Pb2SSnTe2 (No. 44)
functional: HSE06
cell volume V: 375.3 Å³
number of atoms in the cell: 12